Computed values

ZrFe2Zn20 (space group Fd-3m)
functional: r2SCAN + SOC
local orbital moment on Zr for spin quantisation along the a axis: -0.006 μB
local orbital moment on Fe for spin quantisation along the a axis: 0.042 μB

Ti3Se (space group P4_2/n)
functional: DFT (r2SCAN)
PDOS(EF) of titanium 3d orbitals per eV per atom of Ti: 0.81
PDOS(EF) of selenium 4p orbitals per eV per atom of Se: 0.034

Ti3VGa2C2 (space group P3m1)
functional: DFT (r2SCAN)
free-carrier plasma energy without interband screening: 3.07 eV
minimum Drude plasma frequency over polarization directions: 2.32 eV
lowest volume plasmon energy Ep: 17.17 eV
solar absorptance at zero transmittance: 47 %
VLT (10 nm film): 22 %
bandwidth of hyperbolic dispersion: 0.00 eV

amorphous B46H29C15N10 (density 1.851 g/cm³)
functional: r2SCAN+rVV10
remark: a learned potential made the glass
Cahill minimum lattice thermal conductivity at room temperature: 1.8 W/(m K)
Cahill-Pohl lower limit to the thermal conductivity at high T: 3.0 W/(m K)
longitudinal sound velocity vl: 9.61 km/s
transverse speed of sound: 5.55 km/s

NbCoNiAl (space group F-43m), +1% uniaxial strain along [111]
functional: hybrid DFT (HSE06)
density of states within about 0.2 eV of the Fermi energy: 0.398 states/eV per atom
spin polarisation near the Fermi level: -4.68 %
largest local magnetic moment (spin contribution): 1.812 μB

KCe2Se4 (space group Imma)
functional: r2SCAN+rVV10
volume: 33 Å^3/atom

GaGe6Te8 (space group R-3)
functional: r2SCAN+rVV10
barrier height for layer gliding: 10.40 meV Å⁻²
barrier height for layer gliding (at the higher-barrier gap where there are two): 10.40 meV Å⁻²

CeEu4S5 (space group I4/mmm)
functional: DFT (r2SCAN)
ΔEf: -2.4 eV per atom

Y5Mo2O12 (space group C2/m), -1.5% uniaxial strain along [100]
functional: DFT (r2SCAN)
net magnetic moment μ: 0.1 Bohr magnetons per atom

TlClO3 (space group R3m)
functional: DFT (r2SCAN)
strongest IR peak position: 916 cm⁻¹
IR intensity of the most intense mode: 1660 km/mol
total infrared absorption intensity: 2111 km/mol
highest longitudinal-optic (LO) polar mode frequency: 994 cm⁻¹

amorphous Sn33.33O66.67, Mo-for-Sn substitution (MoSn)
functional: hybrid DFT (HSE06)
remark: this method missed its lab check; a learned potential made the glass; only 2 of 6 sites gave a value
site-to-site standard deviation of the vertical transition level (-1 → 0) relative to the valence band maximum: 0.21 eV

Bi2MgRuO6 (space group P2_1/c)
functional: DFT (r2SCAN)
ΔE to next VB (same spin): 0.00 eV

Ti12CuIn3 (space group P4/mmm)
functional: DFT (r2SCAN)
ħω_p: 1.86 eV
root-mean-square Fermi velocity: 1.82 ×10⁵ m/s
ρ·λ: 29.2 ×10⁻¹⁶ Ω m²
minimum plasma energy ħω_p: 1.45 eV
highest plasma frequency ωp in any direction: 2.04 eV
figure of merit ρλ along the optimal transport axis: 25.2 ×10⁻¹⁶ Ω m²

MnNi3Ga (space group C2/c), (110) surface plane, 7.8 Å film
functional: DFT (PBEsol)
surface formation energy: 2.2 J/m^2

SrAu2ZnSi (space group I-4m2)
functional: DFT (r2SCAN)
PDOS(EF) of strontium 4d orbitals per eV per atom of Sr: 0.44
PDOS(EF) of gold 5d orbitals per eV per atom of Au: 0.075
PDOS(EF) of zinc 3d orbitals per eV per atom of Zn: 0.007
PDOS(EF) of silicon 3p orbitals per eV per atom of Si: 0.48

DyWC2 (space group Pnma)
functional: DFT (r2SCAN)
ρλ along the worst axis: 32.8 ×10⁻¹⁶ Ω m²

NdZnPO (space group R-3m), at 600 K
functional: DFT (r2SCAN)
frequency at 50% cumulative lattice thermal conductivity for 100 nm grains: 74 cm⁻¹
frequency at 90% cumulative lattice thermal conductivity for 100 nm grains: 138 cm⁻¹

Y2SiO5 (space group P21/c), N on O's site, site 4e at 0.29 0.07 0.34
functional: r2SCAN with HSE06 band edges
PL FWHM (300 K, electron capture, initial charge 0): 0.76 eV

AgZn2AlSe4 (space group I-42m)
functional: DFT (r2SCAN)
zz component of the Al electric-field-gradient tensor in its principal axis system: -0.65 ×10²¹ V/m²
η of the EFG at Al: 0.00
Al quadrupolar coupling magnitude: 2.32 MHz
highest nuclear quadrupole resonance frequency of aluminum: 0.696 MHz
zz component of the Se electric-field-gradient tensor in its principal axis system: -10.2 ×10²¹ V/m²
η of the EFG at Se: 0.28

Ba2ScSbO6 (space group Fm-3m), W on Sb's site
functional: r2SCAN with HSE06 band edges
no. of unpaired e⁻ (charge +1): 0.00
no. of unpaired e⁻ (charge 0): 1
no. of unpaired e⁻ (charge -1): 2
no. of unpaired e⁻ (charge -2): 3

InAlTe3 (space group Cc), Sn-for-In substitution (SnIn)
functional: r2SCAN+rVV10 with HSE06 band edges
full width at half maximum of the emission band at room temperature for hole capture at charge 0: 0.29 eV

LaYIr4 (space group F-43m)
functional: DFT (r2SCAN)
rigidity modulus: 76.0 GPa
Young's modulus E: 202 GPa
Poisson's ratio: 0.33
ρ: 14.9 g/cm^3
modulus of hydrostatic compression: 198 GPa
universal anisotropic index: 0.23

Nb2NiSe2S4 (space group C2/m), at 600 K
functional: r2SCAN+rVV10
median group velocity of heat-carrying phonons along the direction of highest thermal conductivity: 2.8 km/s
median lifetime of the phonons responsible for heat conduction along the easiest heat-flow direction: 9.0 ps

C17H15NO5 (space group P-1)
functional: r2SCAN+rVV10
C–H nearest-neighbor distance: 1.08 angstrom
C–O nearest-neighbor distance: 1.23 angstrom
O–N nearest-neighbor distance: 1.23 angstrom
shortest C–C bond length: 1.35 angstrom